Computed values

CaAgP(10-10)/cubic CdS(111)A heterostructure by r2SCAN+rVV10 with HSE06 band edges => valence band offset of CaAgP with respect to CdS 1.96 eV, conduction band offset of CaAgP with respect to CdS 0.00 eV
Zn2V2O7(110)/BaMoO4(101) heterostructure by r2SCAN+rVV10 with HSE06 band edges => valence band offset of Zn2V2O7 with respect to BaMoO4 0.0997 eV, conduction band offset of Zn2V2O7 with respect to BaMoO4 -1.97 eV
PbZrO3(100)/rhombohedral MoS2(0001) heterostructure by r2SCAN+rVV10 with HSE06 band edges => valence band offset of PbZrO3 with respect to MoS2 0.23 eV, conduction band offset of PbZrO3 with respect to MoS2 2.35 eV
R-3m YOF(0001) on R-3m KLuS2(0001) by r2SCAN+rVV10 with HSE06 band edges => valence band offset of YOF with respect to KLuS2 -4.60 eV, conduction band offset of YOF with respect to KLuS2 -1.22 eV
I-42d ZnSnAs2(100) on P-4m2 InGaAs2(001) [zincblende (100)], fit 3 by DFT-HSE06 (remark: not checked against measurements) => valence band offset of ZnSnAs2 with respect to InGaAs2 0.04 eV, conduction band offset of ZnSnAs2 with respect to InGaAs2 0.11 eV
Fm-3m CaF2(111) on P4bm Ba2TiSi2O8(100) by r2SCAN+rVV10 with HSE06 band edges => valence band offset of CaF2 with respect to Ba2TiSi2O8 -1.93 eV, conduction band offset of CaF2 with respect to Ba2TiSi2O8 1.70 eV
Cmcm Sr2Ta2O7(010) on Pm-3m SrTiO3(110) by r2SCAN+rVV10 with HSE06 band edges => valence band offset of Sr2Ta2O7 with respect to SrTiO3 -0.75 eV, conduction band offset of Sr2Ta2O7 with respect to SrTiO3 0.27 eV
InP(110)/LaCuOSe(102) heterostructure by r2SCAN+rVV10 with HSE06 band edges => valence band offset of InP with respect to LaCuOSe -0.0551 eV, conduction band offset of InP with respect to LaCuOSe -1.30 eV
I-42d ZnGeAs2(110) on I-42d CdSiAs2(110) by DFT-HSE06 (remark: not checked against measurements) => valence band offset of ZnGeAs2 with respect to CdSiAs2 0.31 eV, conduction band offset of ZnGeAs2 with respect to CdSiAs2 -0.11 eV
P2/c YTaO4(001) on P63mc ZnO(11-20) by r2SCAN+rVV10 with HSE06 band edges => valence band offset of YTaO4 with respect to ZnO -0.56 eV, conduction band offset of YTaO4 with respect to ZnO 2.55 eV